When V_Cu in Al2Cu2Te3S (space group No. 5) is calculated with HSE06 hybrid DFT, the acceptor ionization energy (0/1−) is 0.06 eV and the transition level ε(0/1−) measured down from the CBM is 2.00 eV.

When PtHfSi (space group No. 216) is calculated with PET-MAD-S 1.6+D3(BJ) (machine-learned potential), the Voigt–Reuss–Hill shear modulus is 69.15 GPa, the Young's modulus (Voigt–Reuss–Hill average) is 183.6 GPa, the C11 is 250.8 GPa, the C12 is 140.8 GPa, the C44 is 80.60 GPa and the Hill-averaged Poisson ratio is 0.328.

We ran r2SCAN with HSE06 band edges on Pr on Ho's site in PrHo3S6 (space group P21/m) (site 2e at 0.68 0.25 0.0, in the growth that favours it most) and found that its formation energy ΔE_f with the Fermi level at the center of the bandgap is -0.02 eV.

We ran r2SCAN shifted to the HSE06 gap on SrNa5Cl7 (space group No. 63) and found that its long-wavelength refractive index is 1.62, its high-frequency dielectric constant ε_∞ is 2.62, its RI at 589 nm is 1.64, its long-wavelength birefringence is 0.012, its birefringence at 589 nm is 0.013 and its Abbe number is 48.

When ordered GeSe0.75Te0.25 (space group No. 6) (-1.6% uniaxial strain along [010]) is calculated with GW (G0W0@r2SCAN), the calculated band-gap energy is 1.02 eV.

We ran r2SCAN meta-GGA on cesium hexafluorostannate(IV) (space group No. 225) and found that its minimum optical phonon frequency ω_min at the Γ point (imaginary modes negative) is 53.52 cm⁻¹, its average high-frequency dielectric constant is 2.038, its orientationally averaged refractive index in the long-wavelength limit is 1.427 and its optical birefringence (extraordinary minus ordinary) is 0.000.

We ran r2SCAN+rVV10 on Zr2SrSe4 (space group No. 63) and found that its volume-normalized absorption cross section of a small nanosphere in water (400–700 nm) is 11 μm²/μm³ and its volume-normalized absorption cross section of a small nanosphere in water (700–1350 nm) is 9.6 μm²/μm³.

When YCo2Ir3 (space group Cmmm) is calculated with DFT (PBEsol), the E_f is -0.21 eV per atom.